Simulation summary

crystal & symmetry & system & theory & result \\
\hline
yttrium monoaluminate perovskite & - & under biaxial strain of -0.5% in the (001) plane & GGA-PBEsol & calculated Eg 5.61 eV \\
Au2Sn2Sr & P21/m & - & r²SCAN & C46 -4.5 GPa \\